r²SCAN+rVV10 predicts that ScAuSrTe3 (space group Pnma, No. 62) has a Te 5p PDOS per atom integrated over occupied states of 4.8 and an occupied Te 5p band center relative to the valence band maximum of -2.83 eV.

DFT (r2SCAN) predicts that AlCr6Ge (space group Pm-3, No. 200) has a Cr 3d PDOS per atom integrated over occupied states of 5.1, a centroid of the occupied Cr 3d PDOS (EF = 0) of -2.27 eV, an Al 3p PDOS per atom integrated over occupied states of 2.5, a centroid of the occupied Al 3p PDOS (EF = 0) of -3.22 eV, a Ge 4s PDOS per atom integrated over occupied states of 1.3 and a centroid of the occupied Ge 4s PDOS (EF = 0) of -10.01 eV.

DFT (r2SCAN) predicts that ordered Sc1.5In0.5N (space group P63/mmc, No. 194) has a Sc 3d PDOS per atom integrated over occupied states of 1.6, a centroid of the occupied Sc 3d PDOS (EF = 0) of -2.91 eV, an In 5s PDOS per atom integrated over occupied states of 1.2, a centroid of the occupied In 5s PDOS (EF = 0) of -5.22 eV, an In 5p PDOS per atom integrated over occupied states of 2.3 and a centroid of the occupied In 5p PDOS (EF = 0) of -2.32 eV.

DFT (r2SCAN) predicts that Al11PdLa (space group C2/m, No. 12) has a La 5d PDOS per atom integrated over occupied states of 2.4, a centroid of the occupied La 5d PDOS (EF = 0) of -2.74 eV, a La 4f PDOS per atom integrated over occupied states of 0.2, a centroid of the occupied La 4f PDOS (EF = 0) of -1.14 eV, a Pd 4d PDOS per atom integrated over occupied states of 9.3 and a centroid of the occupied Pd 4d PDOS (EF = 0) of -4.62 eV.

DFT (r2SCAN) predicts that HfMoMn4 (space group F-43m) has a Hf 5d PDOS per atom integrated over occupied states of 3.2, a centroid of the occupied Hf 5d PDOS (EF = 0) of -2.10 eV, a Mo 4d PDOS per atom integrated over occupied states of 5.5, a centroid of the occupied Mo 4d PDOS (EF = 0) of -1.69 eV, a Mn 3d PDOS per atom integrated over occupied states of 5.7 and a centroid of the occupied Mn 3d PDOS (EF = 0) of -2.90 eV.

DFT (r2SCAN) gives Li6Pd2O7 (space group P-1) a Pd 4d PDOS per atom integrated over occupied states of 7.9, an occupied Pd 4d band center relative to the valence band maximum of -3.84 eV, an O 2p PDOS per atom integrated over occupied states of 5.1 and an occupied O 2p band center relative to the valence band maximum of -2.59 eV.

DFT (r2SCAN) gives PbUSiO6·H2O (space group P21/c) a U 5f PDOS per atom integrated over occupied states of 2.5, an occupied U 5f band center relative to the valence band maximum of -2.10 eV, a H 1s PDOS per atom integrated over occupied states of 0.3, an occupied H 1s band center relative to the valence band maximum of -7.04 eV, a Si 3p PDOS per atom integrated over occupied states of 0.9 and an occupied Si 3p band center relative to the valence band maximum of -4.03 eV.

DFT (r2SCAN) predicts that Ni7La2P4 (space group Pmn21, No. 31) has a La 5d PDOS per atom integrated over occupied states of 2.4, a centroid of the occupied La 5d PDOS (EF = 0) of -3.07 eV, a La 4f PDOS per atom integrated over occupied states of 0.2, a centroid of the occupied La 4f PDOS (EF = 0) of -2.12 eV, a Ni 3d PDOS per atom integrated over occupied states of 8.9 and a centroid of the occupied Ni 3d PDOS (EF = 0) of -2.24 eV.

r²SCAN+rVV10 gives AuI5 (space group C2/c) an Au 5d PDOS per atom integrated over occupied states of 9.4, an occupied Au 5d band center relative to the valence band maximum of -4.29 eV, an I 5p PDOS per atom integrated over occupied states of 5.1 and an occupied I 5p band center relative to the valence band maximum of -1.96 eV.

r²SCAN+rVV10 gives C13H15N5O2S (space group P-1, No. 2) a N 2p PDOS per atom integrated over occupied states of 3.5, an occupied N 2p band center relative to the valence band maximum of -5.23 eV, a S 3p PDOS per atom integrated over occupied states of 4.3 and an occupied S 3p band center relative to the valence band maximum of -1.46 eV.

DFT (r2SCAN) gives LiIO4 (space group P21/c, No. 14) an I 5p PDOS per atom integrated over occupied states of 1.6, an occupied I 5p band center relative to the valence band maximum of -4.76 eV, an O 2p PDOS per atom integrated over occupied states of 4.9 and an occupied O 2p band center relative to the valence band maximum of -1.64 eV.

DFT (r2SCAN) predicts that niocalite (NbCa7Si4O17F) has a Nb 4d PDOS per atom integrated over occupied states of 2.5, an occupied Nb 4d band center relative to the valence band maximum of -3.33 eV, a Si 3p PDOS per atom integrated over occupied states of 0.9, an occupied Si 3p band center relative to the valence band maximum of -3.64 eV, an O 2p PDOS per atom integrated over occupied states of 5.2 and an occupied O 2p band center relative to the valence band maximum of -2.04 eV.

r²SCAN+rVV10 predicts that AgTlGeSe3 (space group P21/m, No. 11) has a Tl 6s PDOS per atom integrated over occupied states of 1.9, an occupied Tl 6s band center relative to the valence band maximum of -4.70 eV, a Tl 6p PDOS per atom integrated over occupied states of 1.0, an Ag 4d PDOS per atom integrated over occupied states of 9.8, an occupied Ag 4d band center relative to the valence band maximum of -3.77 eV and a Ge 4s PDOS per atom integrated over occupied states of 1.3.

DFT (r2SCAN) gives SnCu4Li3O8 (space group C2/m, No. 12) an O 2p PDOS per atom integrated over occupied states of 5.1 and a centroid of the occupied O 2p PDOS (EF = 0) of -3.72 eV.

DFT (r2SCAN) gives Zn2Ru12P7 (space group P-6, No. 174) a Ru 4d PDOS per atom integrated over occupied states of 7.3, a centroid of the occupied Ru 4d PDOS (EF = 0) of -2.95 eV, a Zn 3d PDOS per atom integrated over occupied states of 10, a centroid of the occupied Zn 3d PDOS (EF = 0) of -7.38 eV, a P 3p PDOS per atom integrated over occupied states of 3.3 and a centroid of the occupied P 3p PDOS (EF = 0) of -5.58 eV.

DFT (r2SCAN) gives CrGa2Al8 (space group C2/m) an Al 3p PDOS per atom integrated over occupied states of 2.1 and a centroid of the occupied Al 3p PDOS (EF = 0) of -4.44 eV.

DFT (r2SCAN) predicts that LuP3O9 (space group Cc, No. 9) has an O 2p PDOS per atom integrated over occupied states of 5.0 and an occupied O 2p band center relative to the valence band maximum of -2.81 eV.

DFT (r2SCAN) predicts that Rh4MgY2Ge3 (space group P-4m2, No. 115) has a Ge 4p PDOS per atom integrated over occupied states of 2.9 and a centroid of the occupied Ge 4p PDOS (EF = 0) of -3.68 eV.

r²SCAN+U gives Np4CaO12 (space group C2/m, No. 12) a Np 6d PDOS per atom integrated over occupied states of 1.5, an occupied Np 6d band center relative to the valence band maximum of -3.91 eV, a Np 5f PDOS per atom integrated over occupied states of 3.6, an occupied Np 5f band center relative to the valence band maximum of -1.96 eV, an O 2p PDOS per atom integrated over occupied states of 4.5 and an occupied O 2p band center relative to the valence band maximum of -2.96 eV.

DFT (r2SCAN) gives ZrW2Mn9 (space group R-3m) a Zr 4d PDOS per atom integrated over occupied states of 3.3, a centroid of the occupied Zr 4d PDOS (EF = 0) of -2.21 eV, a W 5d PDOS per atom integrated over occupied states of 5.1, a centroid of the occupied W 5d PDOS (EF = 0) of -2.43 eV, a Mn 3d PDOS per atom integrated over occupied states of 5.7 and a centroid of the occupied Mn 3d PDOS (EF = 0) of -2.85 eV.

r²SCAN+rVV10 gives ZnK2I4 (space group P21, No. 4) a K 3p PDOS per atom integrated over occupied states of 6.0, an occupied K 3p band center relative to the valence band maximum of -12.78 eV, a Zn 3d PDOS per atom integrated over occupied states of 10, an occupied Zn 3d band center relative to the valence band maximum of -5.94 eV, an I 5p PDOS per atom integrated over occupied states of 5.6 and an occupied I 5p band center relative to the valence band maximum of -1.13 eV.

DFT (r2SCAN) predicts that Pt2PdY4 (space group R-3m, No. 166) has an Y 4d PDOS per atom integrated over occupied states of 2.0, a centroid of the occupied Y 4d PDOS (EF = 0) of -2.50 eV, a Pd 4d PDOS per atom integrated over occupied states of 9.3, a centroid of the occupied Pd 4d PDOS (EF = 0) of -3.45 eV, a Pt 5d PDOS per atom integrated over occupied states of 9.0 and a centroid of the occupied Pt 5d PDOS (EF = 0) of -3.82 eV.

r²SCAN+rVV10 gives PaRb2CsCl8 (space group P2/m, No. 10) a Cs 5p PDOS per atom integrated over occupied states of 6.0, an occupied Cs 5p band center relative to the valence band maximum of -6.81 eV, a Rb 4p PDOS per atom integrated over occupied states of 6.0, an occupied Rb 4p band center relative to the valence band maximum of -9.67 eV, a Pa 6d PDOS per atom integrated over occupied states of 2.5 and a Pa 5f PDOS per atom integrated over occupied states of 1.6.

DFT (r2SCAN) predicts that Ga4PtIrSc2 (space group Amm2, No. 38) has a Sc 3d PDOS per atom integrated over occupied states of 1.8, a centroid of the occupied Sc 3d PDOS (EF = 0) of -2.15 eV, an Ir 5d PDOS per atom integrated over occupied states of 8.1, a centroid of the occupied Ir 5d PDOS (EF = 0) of -2.79 eV, a Pt 5d PDOS per atom integrated over occupied states of 8.9 and a centroid of the occupied Pt 5d PDOS (EF = 0) of -3.94 eV.